MgCuAs2 (space group Fmmm) was studied in DFT-r2SCAN, where its imaginary dielectric function ε2 (interband only) at 0.5 eV equals 51, its imaginary dielectric function ε2 (interband only) at 0.75 eV equals 34, its imaginary dielectric function ε2 (interband only) at 1 eV equals 29, its imaginary dielectric function ε2 (interband only) at 1.25 eV equals 24, its imaginary dielectric function ε2 (interband only) at 1.5 eV equals 16 and its imaginary dielectric function ε2 (interband only) at 2 eV equals 7.1.

La4NiGa12 (space group Im-3m) was studied in DFT-r2SCAN, where its imaginary dielectric function ε2 (interband only) at 0.5 eV equals 98, its imaginary dielectric function ε2 (interband only) at 0.75 eV equals 63, its imaginary dielectric function ε2 (interband only) at 1 eV equals 54, its imaginary dielectric function ε2 (interband only) at 1.25 eV equals 45, its imaginary dielectric function ε2 (interband only) at 1.5 eV equals 44 and its imaginary dielectric function ε2 (interband only) at 2 eV equals 30.

BaAg3Sb2 (space group C2/m) was studied in r2SCAN+rVV10, where its imaginary dielectric function ε2 (interband only) at 0.5 eV equals 17, its imaginary dielectric function ε2 (interband only) at 0.75 eV equals 11, its imaginary dielectric function ε2 (interband only) at 1 eV equals 11, its imaginary dielectric function ε2 (interband only) at 1.25 eV equals 11, its imaginary dielectric function ε2 (interband only) at 1.5 eV equals 14 and its imaginary dielectric function ε2 (interband only) at 2 eV equals 14.

Within DFT-r2SCAN, SrAu4 (space group C2/m) is found to have an imaginary dielectric function ε2 (interband only) at 0.5 eV of 27, an imaginary dielectric function ε2 (interband only) at 0.75 eV of 37, an imaginary dielectric function ε2 (interband only) at 1 eV of 19, an imaginary dielectric function ε2 (interband only) at 1.25 eV of 14, an imaginary dielectric function ε2 (interband only) at 1.5 eV of 19 and an imaginary dielectric function ε2 (interband only) at 2 eV of 11.

Within DFT-r2SCAN, Mn2TiGe (space group Fm-3m) is found to have an imaginary dielectric function ε2 (interband only) at 0.5 eV of 17, an imaginary dielectric function ε2 (interband only) at 0.75 eV of 33, an imaginary dielectric function ε2 (interband only) at 1 eV of 37, an imaginary dielectric function ε2 (interband only) at 1.25 eV of 21, an imaginary dielectric function ε2 (interband only) at 1.5 eV of 19 and an imaginary dielectric function ε2 (interband only) at 2 eV of 19.

TbPd2Ge2 (space group I4/mmm) was studied in DFT-r2SCAN, where its imaginary dielectric function ε2 (interband only) at 0.5 eV equals 36, its imaginary dielectric function ε2 (interband only) at 0.75 eV equals 34, its imaginary dielectric function ε2 (interband only) at 1 eV equals 25, its imaginary dielectric function ε2 (interband only) at 1.25 eV equals 18, its imaginary dielectric function ε2 (interband only) at 1.5 eV equals 13 and its imaginary dielectric function ε2 (interband only) at 2 eV equals 9.3.

Y3IrPtAl2Sn2 (space group Amm2) was studied in DFT-r2SCAN, where its imaginary dielectric function ε2 (interband only) at 0.5 eV equals 26, its imaginary dielectric function ε2 (interband only) at 0.75 eV equals 25, its imaginary dielectric function ε2 (interband only) at 1 eV equals 26, its imaginary dielectric function ε2 (interband only) at 1.25 eV equals 23, its imaginary dielectric function ε2 (interband only) at 1.5 eV equals 17 and its imaginary dielectric function ε2 (interband only) at 2 eV equals 17.

Within DFT-r2SCAN, Ba3Al2Ge2 (space group C2/m) is found to have an imaginary dielectric function ε2 (interband only) at 0.5 eV of 17, an imaginary dielectric function ε2 (interband only) at 0.75 eV of 19, an imaginary dielectric function ε2 (interband only) at 1 eV of 13, an imaginary dielectric function ε2 (interband only) at 1.25 eV of 12, an imaginary dielectric function ε2 (interband only) at 1.5 eV of 12 and an imaginary dielectric function ε2 (interband only) at 2 eV of 12.

V2Ru3Rh3 (space group Pmmm) was studied in DFT-r2SCAN, where its imaginary dielectric function ε2 (interband only) at 3 eV equals 25 and its imaginary dielectric function ε2 (interband only) at 5 eV equals 7.0.

Within DFT-r2SCAN, Hf6ZnAl (space group P4/mmm) is found to have an imaginary dielectric function ε2 (interband only) at 3 eV of 14 and an imaginary dielectric function ε2 (interband only) at 5 eV of 7.9.

Zr4CoAu (space group P4/mcc) was studied in DFT-r2SCAN, where its imaginary dielectric function ε2 (interband only) at 3 eV equals 14 and its imaginary dielectric function ε2 (interband only) at 5 eV equals 8.2.

Within DFT-r2SCAN, La3Au2In9 (space group Immm) is found to have an imaginary dielectric function ε2 (interband only) at 3 eV of 16 and an imaginary dielectric function ε2 (interband only) at 5 eV of 6.1.

Within r2SCAN+U, Eu2VO4 (space group C2/m) is found to have an imaginary dielectric function ε2 (interband only) at 0.5 eV of 14, an imaginary dielectric function ε2 (interband only) at 0.75 eV of 7.0, an imaginary dielectric function ε2 (interband only) at 1 eV of 4.4, an imaginary dielectric function ε2 (interband only) at 1.25 eV of 1.8, an imaginary dielectric function ε2 (interband only) at 1.5 eV of 0.97 and an imaginary dielectric function ε2 (interband only) at 2 eV of 0.31.

ordered CaIn0.25Ga0.75 (space group Pmm2) was studied in DFT-r2SCAN, where its imaginary dielectric function ε2 (interband only) at 0.5 eV equals 11, its imaginary dielectric function ε2 (interband only) at 0.75 eV equals 12, its imaginary dielectric function ε2 (interband only) at 1 eV equals 12, its imaginary dielectric function ε2 (interband only) at 1.25 eV equals 23, its imaginary dielectric function ε2 (interband only) at 1.5 eV equals 25 and its imaginary dielectric function ε2 (interband only) at 2 eV equals 16.

Within DFT-r2SCAN, TiV2Co9 (space group P4/mmm) is found to have an imaginary dielectric function ε2 (interband only) at 3 eV of 32 and an imaginary dielectric function ε2 (interband only) at 5 eV of 6.4.

Within DFT-r2SCAN, ordered Sr1.5Ca0.5Mg (space group P4/mmm) is found to have an imaginary dielectric function ε2 (interband only) at 0.5 eV of 51, an imaginary dielectric function ε2 (interband only) at 0.75 eV of 40, an imaginary dielectric function ε2 (interband only) at 1 eV of 17, an imaginary dielectric function ε2 (interband only) at 1.25 eV of 12, an imaginary dielectric function ε2 (interband only) at 1.5 eV of 7.4 and an imaginary dielectric function ε2 (interband only) at 2 eV of 5.1.

Sc2CuAu3 (space group P4mm) was studied in DFT-r2SCAN, where its imaginary dielectric function ε2 (interband only) at 3 eV equals 9.8 and its imaginary dielectric function ε2 (interband only) at 5 eV equals 9.4.

Within r2SCAN+rVV10, CuIrTe4 (space group C2/m) is found to have an imaginary dielectric function ε2 (interband only) at 0.5 eV of 32, an imaginary dielectric function ε2 (interband only) at 0.75 eV of 40, an imaginary dielectric function ε2 (interband only) at 1 eV of 44, an imaginary dielectric function ε2 (interband only) at 1.25 eV of 38, an imaginary dielectric function ε2 (interband only) at 1.5 eV of 33 and an imaginary dielectric function ε2 (interband only) at 2 eV of 22.

Within DFT-r2SCAN, Rh2IrZn5 (space group I4/mmm) is found to have an imaginary dielectric function ε2 (interband only) at 3 eV of 9.0 and an imaginary dielectric function ε2 (interband only) at 5 eV of 11.

Within DFT-r2SCAN, PtGaSi (space group F-43m) is found to have an imaginary dielectric function ε2 (interband only) at 0.5 eV of 27, an imaginary dielectric function ε2 (interband only) at 0.75 eV of 16, an imaginary dielectric function ε2 (interband only) at 1 eV of 13, an imaginary dielectric function ε2 (interband only) at 1.25 eV of 12, an imaginary dielectric function ε2 (interband only) at 1.5 eV of 11 and an imaginary dielectric function ε2 (interband only) at 2 eV of 8.0.

Ag5In2Ga2 (space group C2/m) was studied in DFT-r2SCAN, where its imaginary dielectric function ε2 (interband only) at 3 eV equals 9.9 and its imaginary dielectric function ε2 (interband only) at 5 eV equals 3.0.

LaYPtGa (space group Amm2) was studied in DFT-r2SCAN, where its imaginary dielectric function ε2 (interband only) at 3 eV equals 9.4 and its imaginary dielectric function ε2 (interband only) at 5 eV equals 8.3.

Y2IrP (space group Amm2) was studied in DFT-r2SCAN, where its imaginary dielectric function ε2 (interband only) at 0.5 eV equals 17, its imaginary dielectric function ε2 (interband only) at 0.75 eV equals 29, its imaginary dielectric function ε2 (interband only) at 1 eV equals 31, its imaginary dielectric function ε2 (interband only) at 1.25 eV equals 25, its imaginary dielectric function ε2 (interband only) at 1.5 eV equals 16 and its imaginary dielectric function ε2 (interband only) at 2 eV equals 18.

BiScS2 (space group C2/c) was studied in r2SCAN+rVV10, where its imaginary dielectric function ε2 (interband only) at 0.5 eV equals 0.26, its imaginary dielectric function ε2 (interband only) at 0.75 eV equals 0.11, its imaginary dielectric function ε2 (interband only) at 1 eV equals 0.43, its imaginary dielectric function ε2 (interband only) at 1.25 eV equals 1.8, its imaginary dielectric function ε2 (interband only) at 1.5 eV equals 2.9 and its imaginary dielectric function ε2 (interband only) at 2 eV equals 8.2.